crystal; space group; system; functional; remark; result; observed
HgNa2SiS4; I-42m, #121; -3% uniaxial strain along [110]; DFT-LDA; -; volume 23 Å³/atom; -
AuY2Te; Cmcm, #63; -; r2SCAN+rVV10; -; bulk modulus 75 GPa; -
Ba2Au3ZnSb4; P-4m2; -; r2SCAN+rVV10; -; "states at the Fermi level per eV per atom of its element (Ba 5d) 0.12; states at the Fermi level per eV per atom of its element (Au 5d) 0.080; states at the Fermi level per eV per atom of its element (Zn 3d) 0.005; states at the Fermi level per eV per atom of its element (Sb 5s) 0.024; states at the Fermi level per eV per atom of its element (Sb 5p) 0.30"; -
Nb5Ge4; Pnma, #62; -; r2SCAN meta-GGA; -; formation energy -0.5 eV/atom; -
HgTiO3; R-3; -; r2SCAN meta-GGA; -; calculated band gap 2.0 eV; -
MnCo6Al5; Cmmm; -; r2SCAN meta-GGA; -; "mean on site force constant (Mn) 203 N/m; mean on site force constant (Co) 186 N/m; mean on site force constant (Al) 178 N/m"; -
ordered BaSe0.8S0.2; Immm, #71; selenium self-interstitial; r2SCAN+rVV10 with HSE06 band edges; further charges may be stable; "transition level above valence band (+2/0) 0.45 eV; transition level below conduction band (+2/0) 2.39 eV"; -
BeTe; F-43m, #216; +1.5% uniaxial strain along [001], other dimensions held; MACE-MPA-0 (machine-learned potential); -; "energy relative to the unstrained cell 1.606 meV/atom; uniaxial stress, positive in tension 1.489 GPa"; -
K3TaPo2Se2; Fmm2; -; r2SCAN+rVV10; -; "electron mass (along b) 0.58 m_e; electron mass (along a) 1.4 m_e; electron mass (along c) 2.3 m_e"; -
NiSbTe; P3m1, #156; -; BEEF-vdW; -; bulk modulus 37 GPa; -
Rb4Pu3O10; P21/c; -; r2SCAN+U; -; net spin moment (with spin-orbit coupling) 7.55 μB per formula unit; -
Sr6In5Ga; Cmmm; -; r2SCAN meta-GGA; -; resistivity times mean free path along worst axis 17.7 ×10⁻¹⁶ Ω m²; -
C4H6FKN2O6S; P-1, #2; -; r2SCAN+rVV10; without LO-TO splitting; highest zone-center phonon 3621 cm-1; -
Al4ZnP4S; P3m1, #156; temperature: 300, grain: 20; Boltzmann equation in r2SCAN; -; "mean lattice thermal conductivity at 300 K by the Boltzmann equation in r2SCAN 27.56 W/(m K); lattice thermal conductivity in its worst direction at 300 K by the Boltzmann equation in r2SCAN 15.39 W/(m K); ratio of the best direction's lattice thermal conductivity to the worst's at 300 K by the Boltzmann equation in r2SCAN 2.19; mean width of the phonons, as a share of their frequency, at 300 K by the Boltzmann equation in r2SCAN 0.70 %; share of the lattice thermal conductivity that is tunnelling between modes at 300 K by the Boltzmann equation in r2SCAN 0.84 %; mean lattice thermal conductivity in grains of 20 nm at 300 K by the Boltzmann equation in r2SCAN 6.26 W/(m K)"; -
brannerite-type V2MgO6 (20-1); -; -; r2SCAN meta-GGA; -; surface energy 0.8 J/m2; -
CuPdRhSc; Pmmm, #47; -; r2SCAN meta-GGA; -; "field gradient Vzz (Pd) -8.62 ×10²¹ V/m²; field gradient's asymmetry (Pd) 0.43; quadrupole coupling size (Pd) 137 MHz; highest NQR line (Pd) 39.9 MHz; field gradient Vzz (Cu) -2.96 ×10²¹ V/m²; field gradient's asymmetry (Cu) 0.44"; -
Pd2La2O5; P42/m, #84; hydrogen in an interstitial position; r2SCAN with HSE06 band edges; -; "transition level above valence band (+1/-1) 2.31 eV; transition level below conduction band (+1/-1) 0.56 eV"; -
ordered Ba0.8Sr0.2O; I4/m, #87; -; r2SCAN+D4; without LO-TO splitting; highest zone-center phonon 311 cm-1; -
SnCo6Sc12; Im-3, #204; -; r2SCAN meta-GGA; -; magnetic moment 0.0 μB/atom; -
AgTe; C2/m, #12; -; r2SCAN+rVV10; -; "reflectance (450 nm) 31 %; reflectance (550 nm) 47 %; reflectance (633 nm) 48 %; reflectance (650 nm) 48 %"; -
CuHoBaTe3; Cmcm, #63; -; r2SCAN+rVV10; 4f levels left out; "calculated least direct gap 1.05 eV; calculated band gap with spin-orbit coupling 0.51 eV; calculated least direct gap with spin-orbit coupling 0.88 eV"; -
TlMgCrF6; Ima2; -; r2SCAN+U; -; "field gradient Vzz (Cr) 3.03 ×10²¹ V/m²; field gradient's asymmetry (Cr) 0.23; quadrupole coupling size (Cr) 11.0 MHz; highest NQR line (Cr) 5.55 MHz"; -
Sn2PdMg4; Cmmm, #65; -; r2SCAN meta-GGA; -; "width of hyperbolic range 0.00 eV; mean interband ε2 from 800 to 2500 nm 37"; -
UMn2K2S6; C2/m, #12; -; r2SCAN meta-GGA; -; "magnetisation 0.43 T; spin polarisation at Fermi level 100 %"; -
C4HF3N2O; P21/c, #14; -; r2SCAN+rVV10; -; "mean Bader basin volume (C) 6.5 Å³; mean Bader basin volume (H) 2.2 Å³; mean Bader basin volume (O) 17.7 Å³; mean Bader basin volume (N) 13.9 Å³; mean Bader basin volume (F) 14.8 Å³"; -
Nb2V3P2; C2/m; -; r2SCAN meta-GGA; -; "unscreened plasma energy of free electrons 3.25 eV; least unscreened plasma energy over polarisations 3.05 eV; lowest plasmon 21.47 eV; plasmonic quality −ε1/ε2 at 633 nm 0.01; sunlight absorbed by an opaque piece 41 %; daylight through a 10 nm film 20 %"; -
CdMg2Te3 (010); Cc, #9; 6.8 Å film; DFT-LDA; -; surface electron affinity 3.8 eV; -
Ba2SrGe12O27; C2; -; r2SCAN meta-GGA; -; calculated band gap 4.0 eV; -
As2Se3; P-1, #2; -; r2SCAN+rVV10; -; "highest phonon frequency 281 cm-1; mean phonon frequency 145 cm-1; Debye temperature of the mean phonon frequency 279 K; widest phonon gap 77 cm-1; zero point energy 27.1 meV/atom; isochoric specific heat at 298 K 0.306 J/(g K)"; As2Se3 (amorphous): Debye temperature 350 K (calorimetric, glass, from Cp-T curves up to Tg, ±50 K, heat capacity curves)
AsP5; Cm, #8; -; AFQMC; -; cohesive energy 3.392 eV/atom; -
Al3Ir2Co; P4/mmm, #123; -; r2SCAN meta-GGA; -; largest spin moment within a sphere 0.74 μB; -
CuZn2InSe4; I-42m; (001) surface, ending in half a plane of Zn over 2 Se, from the bulk band edges; r2SCAN meta-GGA; -; surface electron affinity 4.2 eV; -